K3Sr2WO6 [P-1] by DFT-HSE06 -> calculated direct gap Eg^dir 1.50 eV
HfSnO4 [Cmmm], temperature: 300, grain: 1000 by DFT-r2SCAN -> c-axis phonon thermal conductivity κph at T = 300 K (Boltzmann transport equation, r²SCAN meta-GGA) 46.34 W/(m·K)
kotoite-type cadmium orthoborate, electron transport by HSE06 + SOC -> thermopower at 900 K for a doping level of 1e+18 cm⁻³ -514 μV/K, thermopower at 900 K for a doping level of 1e+19 cm⁻³ -318 μV/K, thermopower at 900 K for a doping level of 1e+20 cm⁻³ -140 μV/K
CuPtCaGe₂ [I4̄m2] by DFT-r2SCAN -> mean Ca Bader volume 13.7 Å3, mean Pt Bader volume 23.7 Å3, mean Cu Bader volume 14.7 Å3, mean Ge Bader volume 19.3 Å3
Ca2AgAl7 [P-4m2] by DFT-r2SCAN -> mean Ca Bader volume 14.9 Å3, mean Ag Bader volume 27.5 Å3, mean Al Bader volume 21.5 Å3
ZnCa₂BaS₄ [Cmcm] by DFT-r2SCAN -> hole effective mass along the c axis 0.52 m_0, hole mass along the a-axis 1.7 m_0, b-axis hole mass mh,b 2.1 m_0
Zn₃Zr₁₂Hf [P4/mmm] by optB88-vdW -> mean density of states in a window of roughly ±0.4 eV centred on EF 1.075 states/eV per atom
In₃CuAs₂Se₂ [P4̄m2] by Meep, on r2SCAN+rVV10 -> dense-line contrast of the mask 93.8 %, mask's best-focus shift between two pitches 9.0 nm
GaRh₂Ta₂Sb [I4̄2d], hole carriers by r2SCAN + SOC (remark: The undoped crystal's own electrons and holes change the coefficient by 10 μV/K or more up to 10¹⁹ per cm³ at 900 K, and the second set's often at heavier doping and lower temperature too. Those values, of which some even have their sign reversed, hang on the gap, and on giving electrons and holes the same relaxation time. HSE06 gives these bands a gap of 1.27 eV) -> peak thermoelectric power factor per relaxation time at 300 K 13 ×10¹⁰ W/(m K² s), peak thermoelectric power factor per relaxation time at 600 K 34 ×10¹⁰ W/(m K² s), peak thermoelectric power factor per relaxation time at 900 K 47 ×10¹⁰ W/(m K² s)
NiTl₃Cl₆ [P2₁/c] by r2SCAN+U+rVV10 -> m(Ni) 1.57 μ_B
AlGaMg [Imma] by PET-OMAD-S (machine-learned potential) -> min. optical phonon freq. at Γ (imag. as negative) 58.98 cm^-1
AlInSc₄N₆ [P3m1] by DFT-r2SCAN -> lattice parameter a 3.161 Å, c-axis lattice parameter 15.36 Å
BiCu₂O₆P [Pnma] by DFT-r2SCAN -> energy above the convex hull 30 meV per atom, cohesive energy 4.58 eV per atom, density 6.44 g/cm3, heat of formation with spin-orbit effects included -1.485 eV per atom
Bi2Fe2Al2O9 [Pbam] by r2SCAN+U -> logarithmic derivative of the magnetic moment with respect to volume 0.04, bulk modulus 107 GPa
CrBiKCl₆ [C2/c] by r2SCAN+U+rVV10 -> chromium 3d band centre (filled states only, valence band top at zero) -1.92 eV, Cl 3p orbital occupancy per atom 5.5, chlorine 3p band centre (filled states only, valence band top at zero) -3.62 eV
CuYOSe [P4/nmm], hydrogen interstitial defect (Hᵢ), under the most favorable growth conditions for the defect by r2SCAN with HSE06 band edges -> E_f(q = +1, EF = E_VBM) 1.12 eV, E_f(q = 0, EF = E_VBM) 2.17 eV, E_f(q = -1, EF = E_VBM) 3.35 eV
TiK₂H₅ [P4/mmm] by PET-OMat-S (machine-learned potential) -> ω_max(Γ) of the simulation cell 1798 cm^-1
ThNBr (thorium nitride bromide) [P4/nmm], native thorium interstitial (Thᵢ) by r2SCAN+rVV10 with HSE06 band edges -> ε(4+/3+) − Ev 1.29 eV, Ec − ε(4+/3+) 2.34 eV, ε(3+/1+) − Ev 2.27 eV, Ec − ε(3+/1+) 1.35 eV, ε(1+/0) − Ev 2.64 eV, Ec − ε(1+/0) 0.99 eV
SnY₃S₂ [P3̄m1] by DFT-r2SCAN -> intraband plasma frequency 3.85 eV, Fermi velocity vF (rms) 4.76 ×10⁵ m/s, ρ·λ 17.3 ×10⁻¹⁶ Ω m², ωp,min 2.05 eV, maximum Drude plasma frequency 4.48 eV, resistivity scaling figure of merit ρλ for the best axis 12.9 ×10⁻¹⁶ Ω m²
Ga₂Ru [Fddd] by r2SCAN + SOC (remark: The undoped crystal's own electrons and holes change the coefficient by 10 μV/K or more up to 10¹⁹ per cm³ at 600 K and up to 10¹⁹ at 900 K, and the second set's often at heavier doping and lower temperature too. Those values hang on the gap, and on giving electrons and holes the same relaxation time. HSE06 gives these bands a gap of 0.59 eV) -> intrinsic a-axis conductivity per unit relaxation time (σa/τ) at T = 300 K 0.027 ×10¹⁸ per Ω m s, intrinsic a-axis conductivity per unit relaxation time (σa/τ) at T = 600 K 0.86 ×10¹⁸ per Ω m s, intrinsic a-axis conductivity per unit relaxation time (σa/τ) at T = 900 K 3.3 ×10¹⁸ per Ω m s, intrinsic electrical conductivity in the b direction divided by the relaxation time at 300 K 0.013 ×10¹⁸ per Ω m s, intrinsic electrical conductivity in the b direction divided by the relaxation time at 600 K 0.44 ×10¹⁸ per Ω m s, intrinsic electrical conductivity in the b direction divided by the relaxation time at 900 K 1.9 ×10¹⁸ per Ω m s
BeHF [I2₁2₁2₁], -1% (100) biaxial strain by r2SCANh -> calculated Eg (direct) 7.833 eV
Sc₆Sb₃AsSe₂ [C2/m] by DFT-r2SCAN -> Re(ε) at 633 nm 6.3, imaginary dielectric function ε2(633 nm) 10
Sm₇Li₈Ge₁₀ [Cmmm] by DFT-r2SCAN -> Re(ε) at 633 nm 8.7, imaginary dielectric function ε2(633 nm) 17
CeHTe [P6₃/mmc] by r2SCAN shifted to the HSE06 gap -> zero-frequency electronic refractive index 2.64, high-frequency dielectric constant 6.96, n at 589 nm 2.81, long-wavelength Δn 0.065, birefringence (λ = 589 nm) 0.068, direct absorption edge (α = 1 μm⁻¹) 2.62 eV
BiMg₃ [Pm3̄m] by DFT-r2SCAN -> unscreened intraband plasma energy 7.05 eV, ħω of the lowest plasmon 12.11 eV, plasmonic FOM (−Re ε/Im ε) at 633 nm 0.41, solar absorptance αs (opaque) 28 %, daylight transmission at 10 nm thickness 22 %, absorptive part ε2 of the interband dielectric function averaged from 800 to 2500 nm 38
PbSnK₄Se₂Te₂ [Pm] by rev-vdW-DF2 (remark: doubtful: it includes the strain energy of another functional's geometry) -> K₂PbSeTe–K₂SnSeTe mixing energy (P21/m endmembers as reference) -0.169 meV per atom
AuScS₂ [R3m] by DFT-r2SCAN -> E_f -1.27 eV per atom
GeS (germanium(II) sulfide) [Cmcm] by the study of doping limits (r2SCAN+rVV10, against HSE06's band edges) -> p-type pinning level E_pin − E_VBM -1.05 eV
GaCu₂Rh₅B₂ [P4/mbm] by DFT-r2SCAN -> unscreened intraband plasma energy 4.25 eV, lowest principal unscreened plasma frequency 2.92 eV, ħω of the lowest plasmon 15.99 eV, plasmonic FOM (−Re ε/Im ε) at 633 nm 0.05, solar absorptance αs (opaque) 39 %, daylight transmission at 10 nm thickness 27 %
TlLa₂RbSe₄ [P6̄m2], lattice parameters set to RbY₂TlSe₄ values by DFT-r2SCAN -> min. optical phonon freq. at Γ (imag. as negative) 39.40 cm^-1, ⟨ε∞⟩ 6.143, directionally averaged long-wavelength refractive index 2.478, optical birefringence (extraordinary minus ordinary) -0.130
Zn₃Ni₂Rh [P4/mmm] by r2SCAN+rVV10 -> cell volume per atom 12.0 Å³ per atom
ZrV2Te6 [C2/m] by r2SCAN+rVV10 -> modulus of elasticity in shear 17.2 GPa, Young's modulus E 43.6 GPa, Poisson ratio 0.27, density 6.42 g/cm3, bulk modulus 30.2 GPa, A^U 0.97